First-principles data

HP3-silicon disulfide, +3.38% shear strain between [110] and [001] by r²SCAN -> lowest optical phonon frequency at Γ (imaginary shown as negative) 123.9 cm^-1, mean high-frequency relative permittivity 4.854, directionally averaged long-wavelength refractive index 2.203
amorphous titanium silicon oxide (Ti0.91Si0.09O2) by r²SCAN (remark: a learned potential made the glass) -> dielectric constant κ (static) 29.819